At the r²SCAN level, PbGa2O4 (Ama2) shows a vibrational entropy S_vib at T = 50 K of 22.4 J/(mol K), a vibrational entropy S_vib at T = 100 K of 58.1 J/(mol K), a vibrational entropy S_vib at T = 200 K of 121.1 J/(mol K), a vibrational entropy S_vib at T = 298 K of 170.8 J/(mol K), a vibrational entropy S_vib at T = 600 K of 275.8 J/(mol K) and a vibrational entropy S_vib at T = 1000 K of 361.2 J/(mol K).
According to r2SCAN+U, CoP2O6 (C2/c, no. 15) has a vibrational entropy S_vib at T = 50 K of 9.0 J/(mol K), a vibrational entropy S_vib at T = 100 K of 35.1 J/(mol K), a vibrational entropy S_vib at T = 200 K of 91.8 J/(mol K), a vibrational entropy S_vib at T = 298 K of 142.2 J/(mol K), a vibrational entropy S_vib at T = 600 K of 260.1 J/(mol K) and a vibrational entropy S_vib at T = 1000 K of 362.7 J/(mol K).
At the r²SCAN level, AgScV2O7 (C2) shows a vibrational entropy S_vib at T = 50 K of 31 J/(mol K), a vibrational entropy S_vib at T = 100 K of 80 J/(mol K), a vibrational entropy S_vib at T = 200 K of 174 J/(mol K), a vibrational entropy S_vib at T = 298 K of 249 J/(mol K), a vibrational entropy S_vib at T = 600 K of 410 J/(mol K) and a vibrational entropy S_vib at T = 1000 K of 542 J/(mol K).
At the r2SCAN+U level, BaCo(SO4)2 (P-1) shows a vibrational entropy S_vib at T = 50 K of 26 J/(mol K), a vibrational entropy S_vib at T = 100 K of 78 J/(mol K), a vibrational entropy S_vib at T = 200 K of 168 J/(mol K), a vibrational entropy S_vib at T = 298 K of 240 J/(mol K), a vibrational entropy S_vib at T = 600 K of 401 J/(mol K) and a vibrational entropy S_vib at T = 1000 K of 539 J/(mol K).
According to r2SCAN+U, MgV5O12 (P1) has a vibrational entropy S_vib at T = 50 K of 25 J/(mol K), a vibrational entropy S_vib at T = 100 K of 86 J/(mol K), a vibrational entropy S_vib at T = 200 K of 223 J/(mol K), a vibrational entropy S_vib at T = 298 K of 340 J/(mol K), a vibrational entropy S_vib at T = 600 K of 599 J/(mol K) and a vibrational entropy S_vib at T = 1000 K of 815 J/(mol K).
According to r²SCAN, CaAg2GaF8 (P2/m) has a vibrational entropy S_vib at T = 50 K of 47 J/(mol K), a vibrational entropy S_vib at T = 100 K of 120 J/(mol K), a vibrational entropy S_vib at T = 200 K of 252 J/(mol K), a vibrational entropy S_vib at T = 298 K of 350 J/(mol K), a vibrational entropy S_vib at T = 600 K of 545 J/(mol K) and a vibrational entropy S_vib at T = 1000 K of 695 J/(mol K).
According to r2SCAN+U, Cr2ReO6 (P42/mnm, no. 136) has a vibrational entropy S_vib at T = 50 K of 3.6 J/(mol K), a vibrational entropy S_vib at T = 100 K of 21.6 J/(mol K), a vibrational entropy S_vib at T = 200 K of 75.6 J/(mol K), a vibrational entropy S_vib at T = 298 K of 130.5 J/(mol K), a vibrational entropy S_vib at T = 600 K of 258.3 J/(mol K) and a vibrational entropy S_vib at T = 1000 K of 366.3 J/(mol K).
According to r²SCAN, Cu3AsSe2S2 (Fmm2, no. 42) has a vibrational entropy S_vib at T = 50 K of 36.0 J/(mol K), a vibrational entropy S_vib at T = 100 K of 100.8 J/(mol K), a vibrational entropy S_vib at T = 200 K of 206.4 J/(mol K), a vibrational entropy S_vib at T = 298 K of 279.2 J/(mol K), a vibrational entropy S_vib at T = 600 K of 413.6 J/(mol K) and a vibrational entropy S_vib at T = 1000 K of 514.4 J/(mol K).
At the r²SCAN level, MnV2Se2S2 (C2/m, no. 12) shows a vibrational entropy S_vib at T = 50 K of 14.0 J/(mol K), a vibrational entropy S_vib at T = 100 K of 58.8 J/(mol K), a vibrational entropy S_vib at T = 200 K of 144.2 J/(mol K), a vibrational entropy S_vib at T = 298 K of 205.8 J/(mol K), a vibrational entropy S_vib at T = 600 K of 322.7 J/(mol K) and a vibrational entropy S_vib at T = 1000 K of 410.2 J/(mol K).
At the r²SCAN level, GeV4Te4S4 (F-43m, no. 216) shows a vibrational entropy S_vib at T = 50 K of 44 J/(mol K), a vibrational entropy S_vib at T = 100 K of 139 J/(mol K), a vibrational entropy S_vib at T = 200 K of 299 J/(mol K), a vibrational entropy S_vib at T = 298 K of 413 J/(mol K), a vibrational entropy S_vib at T = 600 K of 629 J/(mol K) and a vibrational entropy S_vib at T = 1000 K of 793 J/(mol K).
According to r2SCAN+rVV10, Ge3SeS2 (P21/m, no. 11) has a vibrational entropy S_vib at T = 50 K of 34.2 J/(mol K), a vibrational entropy S_vib at T = 100 K of 86.4 J/(mol K), a vibrational entropy S_vib at T = 200 K of 168.0 J/(mol K), a vibrational entropy S_vib at T = 298 K of 222.6 J/(mol K), a vibrational entropy S_vib at T = 600 K of 324.0 J/(mol K) and a vibrational entropy S_vib at T = 1000 K of 399.6 J/(mol K).
According to r2SCAN+U, Ba4Mn3TiO12 (R-3m) has a vibrational entropy S_vib at T = 50 K of 28 J/(mol K), a vibrational entropy S_vib at T = 100 K of 106 J/(mol K), a vibrational entropy S_vib at T = 200 K of 272 J/(mol K), a vibrational entropy S_vib at T = 298 K of 414 J/(mol K), a vibrational entropy S_vib at T = 600 K of 720 J/(mol K) and a vibrational entropy S_vib at T = 1000 K of 964 J/(mol K).
According to r2SCAN+U, Ba2Fe(BO3)2 (P-1, no. 2) has a vibrational entropy S_vib at T = 50 K of 21 J/(mol K), a vibrational entropy S_vib at T = 100 K of 70 J/(mol K), a vibrational entropy S_vib at T = 200 K of 161 J/(mol K), a vibrational entropy S_vib at T = 298 K of 231 J/(mol K), a vibrational entropy S_vib at T = 600 K of 383 J/(mol K) and a vibrational entropy S_vib at T = 1000 K of 512 J/(mol K).
According to r²SCAN, MgZnPtO4 (Imma) has a vibrational entropy S_vib at T = 50 K of 6.3 J/(mol K), a vibrational entropy S_vib at T = 100 K of 25.9 J/(mol K), a vibrational entropy S_vib at T = 200 K of 74.2 J/(mol K), a vibrational entropy S_vib at T = 298 K of 119.0 J/(mol K), a vibrational entropy S_vib at T = 600 K of 221.9 J/(mol K) and a vibrational entropy S_vib at T = 1000 K of 306.6 J/(mol K).
According to r²SCAN, FeAsP (Pmn21, no. 31) has a vibrational entropy S_vib at T = 50 K of 1.8 J/(mol K), a vibrational entropy S_vib at T = 100 K of 11.4 J/(mol K), a vibrational entropy S_vib at T = 200 K of 39.3 J/(mol K), a vibrational entropy S_vib at T = 298 K of 62.7 J/(mol K), a vibrational entropy S_vib at T = 600 K of 110.7 J/(mol K) and a vibrational entropy S_vib at T = 1000 K of 147.9 J/(mol K).
According to r2SCAN+rVV10, In2HfSe3 (P21/m, no. 11) has a vibrational entropy S_vib at T = 50 K of 61.2 J/(mol K), a vibrational entropy S_vib at T = 100 K of 130.8 J/(mol K), a vibrational entropy S_vib at T = 200 K of 222.6 J/(mol K), a vibrational entropy S_vib at T = 298 K of 280.2 J/(mol K), a vibrational entropy S_vib at T = 600 K of 382.8 J/(mol K) and a vibrational entropy S_vib at T = 1000 K of 459.0 J/(mol K).
At the r²SCAN level, LaAuOS (Cmme) shows a vibrational entropy S_vib at T = 50 K of 20.0 J/(mol K), a vibrational entropy S_vib at T = 100 K of 50.4 J/(mol K), a vibrational entropy S_vib at T = 200 K of 98.8 J/(mol K), a vibrational entropy S_vib at T = 298 K of 133.2 J/(mol K), a vibrational entropy S_vib at T = 600 K of 199.2 J/(mol K) and a vibrational entropy S_vib at T = 1000 K of 249.2 J/(mol K).
According to r2SCAN+rVV10, Mg2MnTe3 (Cc, no. 9) has a vibrational entropy S_vib at T = 50 K of 43.8 J/(mol K), a vibrational entropy S_vib at T = 100 K of 99.0 J/(mol K), a vibrational entropy S_vib at T = 200 K of 181.2 J/(mol K), a vibrational entropy S_vib at T = 298 K of 236.4 J/(mol K), a vibrational entropy S_vib at T = 600 K of 337.8 J/(mol K) and a vibrational entropy S_vib at T = 1000 K of 413.4 J/(mol K).
At the r²SCAN level, Rb2PdH4 (P42/mnm, no. 136) shows a vibrational entropy S_vib at T = 50 K of 39.2 J/(mol K), a vibrational entropy S_vib at T = 100 K of 82.6 J/(mol K), a vibrational entropy S_vib at T = 200 K of 137.9 J/(mol K), a vibrational entropy S_vib at T = 298 K of 177.1 J/(mol K), a vibrational entropy S_vib at T = 600 K of 262.5 J/(mol K) and a vibrational entropy S_vib at T = 1000 K of 338.1 J/(mol K).
According to r²SCAN, santarosaite (CuB2O4) has a vibrational entropy S_vib at T = 50 K of 2.1 J/(mol K), a vibrational entropy S_vib at T = 100 K of 11.9 J/(mol K), a vibrational entropy S_vib at T = 200 K of 39.9 J/(mol K), a vibrational entropy S_vib at T = 298 K of 70.7 J/(mol K), a vibrational entropy S_vib at T = 600 K of 153.3 J/(mol K) and a vibrational entropy S_vib at T = 1000 K of 231.0 J/(mol K).
According to r2SCAN+rVV10, GeP (R3m) has a vibrational entropy S_vib at T = 50 K of 6.2 J/(mol K), a vibrational entropy S_vib at T = 100 K of 17.4 J/(mol K), a vibrational entropy S_vib at T = 200 K of 38.6 J/(mol K), a vibrational entropy S_vib at T = 298 K of 54.8 J/(mol K), a vibrational entropy S_vib at T = 600 K of 87.2 J/(mol K) and a vibrational entropy S_vib at T = 1000 K of 112.2 J/(mol K). As measured, GeP (C2/m) has a standard entropy of 63 J/(mol K) (298.15 K).
According to r2SCAN+U, BaFe3(PO4)3 (Imma, no. 74) has a vibrational entropy S_vib at T = 50 K of 19 J/(mol K), a vibrational entropy S_vib at T = 100 K of 80 J/(mol K), a vibrational entropy S_vib at T = 200 K of 213 J/(mol K), a vibrational entropy S_vib at T = 298 K of 327 J/(mol K), a vibrational entropy S_vib at T = 600 K of 587 J/(mol K) and a vibrational entropy S_vib at T = 1000 K of 809 J/(mol K).
According to r2SCAN+rVV10, Tl2GeO3 (Cmc21, no. 36) has a vibrational entropy S_vib at T = 50 K of 40.2 J/(mol K), a vibrational entropy S_vib at T = 100 K of 85.8 J/(mol K), a vibrational entropy S_vib at T = 200 K of 151.8 J/(mol K), a vibrational entropy S_vib at T = 298 K of 198.0 J/(mol K), a vibrational entropy S_vib at T = 600 K of 291.6 J/(mol K) and a vibrational entropy S_vib at T = 1000 K of 365.4 J/(mol K).
According to r²SCAN, Mg3Ti2O7 (Cmc21, no. 36) has a vibrational entropy S_vib at T = 50 K of 6 J/(mol K), a vibrational entropy S_vib at T = 100 K of 34 J/(mol K), a vibrational entropy S_vib at T = 200 K of 115 J/(mol K), a vibrational entropy S_vib at T = 298 K of 193 J/(mol K), a vibrational entropy S_vib at T = 600 K of 371 J/(mol K) and a vibrational entropy S_vib at T = 1000 K of 516 J/(mol K).